{"compound": "AuSb2S2", "space_group": "P21/m, monoclinic", "method": "r²SCAN + spin-orbit coupling", "remark": "The undoped crystal's own electrons and holes change the coefficient by 10 μV/K or more up to 10²¹ per cm³ at 300 K, up to 10²¹ at 600 K and up to 10²¹ at 900 K, and the second set's often at heavier doping and lower temperature too. Those values hang on the overlap, and on giving electrons and holes the same relaxation time. r2SCAN can close a real gap. HSE06 gives these bands no gap", "ratio of electrical conductivity to relaxation time along the highest-conductivity axis at 300 K without doping [×10¹⁸ per Ω m s]": 270, "ratio of electrical conductivity to relaxation time along the highest-conductivity axis at 600 K without doping [×10¹⁸ per Ω m s]": 280, "ratio of electrical conductivity to relaxation time along the highest-conductivity axis at 900 K without doping [×10¹⁸ per Ω m s]": 280, "undoped σ/τ along the second-best conducting axis at 300 K [×10¹⁸ per Ω m s]": 62, "undoped σ/τ along the second-best conducting axis at 600 K [×10¹⁸ per Ω m s]": 63, "undoped σ/τ along the second-best conducting axis at 900 K [×10¹⁸ per Ω m s]": 63}
{"compound": "MgGaInO4", "space_group": "R3m, rhombohedral", "method": "SCAN+rVV10", "formation energy [eV per atom]": -2.33}
{"compound": "Mn2NiTe4", "space_group": "Fd-3m, cubic", "method": "DFT (r2SCAN)", "shear elastic modulus [GPa]": 21.0, "Young's modulus (Y) [GPa]": 55.6, "lateral contraction ratio ν": 0.32, "calculated density [g/cm^3]": 6.43, "B [GPa]": 52.0, "universal anisotropy": 0.07}
{"compound": "Ge3As2Se6", "space_group": "R-3m, rhombohedral", "system": "(01-18) surface plane, outermost layer a half layer of Ge, subsurface Se, Ge, Se and As", "method": "r²SCAN+rVV10", "computed E_g,surf [eV]": 0.39}
{"compound": "tistarite (titanium(III) oxide)", "system": "(0001) surface plane, outermost layer Ti, subsurface 3 O", "measured": "Ti2O3 (R-3c): work function = 3.9 eV (single crystal, (10-12) face, UHV cleaved)", "method": "DFT (r2SCAN)", "electron work function [eV]": 3.37}
{"compound": "AlMo2", "space_group": "P-3m1, trigonal", "method": "DFT (LDA)", "lowest optical phonon frequency at Γ (imaginary shown as negative) [cm-1]": 189.5}
{"compound": "BaAu2B2", "space_group": "I4/mmm", "method": "DFT (r2SCAN)", "atomic volume [Å3/atom]": 19.7}
{"compound": "BeTi3B5", "space_group": "Amm2, orthorhombic", "method": "DFT (r2SCAN)", "computed E_g [eV]": 0.00}
{"compound": "C2H5FeN2O2S", "space_group": "P21/c", "method": "r²SCAN+rVV10", "energy above hull (E_hull) [meV atom⁻¹]": 447, "E_coh [eV per atom]": 4.10, "calculated density [g/cm^3]": 2.03}
{"compound": "B2CS", "space_group": "I-42d, tetragonal", "method": "DFT (r2SCAN)", "static dielectric constant": 8.9}
{"compound": "Nd2Te3", "space_group": "Pnma", "method": "r²SCAN+rVV10", "avg. Bader vol. (Nd) [Å3]": 21.2, "avg. Bader vol. (Te) [Å3]": 40.0}
{"compound": "CrB-type YGe", "method": "vdW-DF3-opt1", "lowest optical phonon frequency at Γ (imaginary shown as negative) [cm-1]": 108.3}